First-principles data

Within DFT (PBE), Zr₃Mn₈Al [#8] is found to have a unit cell volume (24 atoms) of 333.4 Å³ and a volume per atom of 13.89 Å³.